Q: What does PBEsol+DMFT give for TmNiGe [P63/mmc] (on the lattice of TmAuGe)?
A: The electronic heat capacity coefficient γ is 6.174 mJ/(mol K²).

Task: estimate the PBEsol+DMFT result for Ti6CO2 [P-31m].
Answer: electronic heat capacity coefficient γ 23.229 mJ/(mol K²)

Q: What does DFT-r2SCAN give for LaScAu4Al2 [R-3m]?
A: The energy above hull is 101 meV/atom, the cohesive energy is 4.35 eV/atom, the states at Fermi level is 0.49 per eV per atom, the unenhanced Sommerfeld coefficient is 9.20 mJ/(mol K²), the density is 10.6 g/cm³ and the formation energy with spin-orbit coupling is -0.772 eV/atom.

Task: estimate the DFT-r2SCAN result for Pd3PtCu3 [R-3].
Answer: energy above hull 31 meV/atom, cohesive energy 4.33 eV/atom, states at Fermi level 0.83 per eV per atom, unenhanced Sommerfeld coefficient 13.72 mJ/(mol K²), density 12.3 g/cm³ and formation energy with spin-orbit coupling -0.094 eV/atom

Task: estimate the PBEsol+DMFT result for GdNi4As2(1 0 0) surface [P42/mnm] (t_film = 7.2 Å).
Answer: electronic heat capacity coefficient γ 37.492 mJ/(mol K²)

Q: What does DFT-r2SCAN give for LaAlSe2 [Pm]?
A: The vibrational entropy (50 K) is 15.6 J/(mol K), the vibrational entropy (100 K) is 50.8 J/(mol K), the vibrational entropy (200 K) is 105.6 J/(mol K), the vibrational entropy (298 K) is 142.4 J/(mol K), the vibrational entropy (600 K) is 210.0 J/(mol K) and the vibrational entropy (1000 K) is 260.8 J/(mol K).

Q: What does r2SCAN+U give for Ni2ZrSnO6 [R3]?
A: The isochoric heat capacity (50 K) is 20 J/(mol K), the isochoric heat capacity (100 K) is 71 J/(mol K), the isochoric heat capacity (200 K) is 152 J/(mol K), the isochoric heat capacity (298 K) is 193 J/(mol K), the isochoric heat capacity (600 K) is 232 J/(mol K) and the isochoric heat capacity (1000 K) is 243 J/(mol K).

Q: What does DFT-r2SCAN give for Zr8CuAg3 [P4/mmm]?
A: The energy above hull is 0.0 meV/atom, the cohesive energy is 4.94 eV/atom, the states at Fermi level is 0.56 per eV per atom, the unenhanced Sommerfeld coefficient is 15.8 mJ/(mol K²) and the density is 7.43 g/cm³.

Q: What does DFT-r2SCAN give for V3Ni5 [Cmmm]?
A: The energy above hull is 67 meV/atom, the cohesive energy is 4.81 eV/atom, the states at Fermi level is 0.78 per eV per atom, the unenhanced Sommerfeld coefficient is 14.80 mJ/(mol K²) and the density is 8.17 g/cm³.

Task: estimate the DFT-PBEsol result for Ni2CuAl [P4/mmm].
Answer: lowest optical phonon at the zone centre (negative if imaginary) 183.3 cm⁻¹, mean linear thermal expansion coefficient at 300 K 11.26 10⁻⁶/K, mean Grüneisen parameter at 300 K 1.866, heat capacity at constant pressure at 300 K 92.80 J/(mol K) and entropy at 298.15 K 105.68 J/(mol K)

Q: What does r2SCAN+rVV10 give for CsCdAuS2 [Cmme]?
A: The isochoric heat capacity (50 K) is 62.5 J/(mol K), the isochoric heat capacity (100 K) is 88.5 J/(mol K), the isochoric heat capacity (200 K) is 111.0 J/(mol K), the isochoric heat capacity (298 K) is 118.0 J/(mol K), the isochoric heat capacity (600 K) is 123.0 J/(mol K) and the isochoric heat capacity (1000 K) is 124.0 J/(mol K).

Q: What does DFT-r2SCAN give for LuRh3B2 [P6/mmm]?
A: The energy above hull is 2 meV/atom, the cohesive energy is 6.27 eV/atom, the states at Fermi level is 0.35 per eV per atom, the unenhanced Sommerfeld coefficient is 4.92 mJ/(mol K²) and the density is 10.88 g/cm³.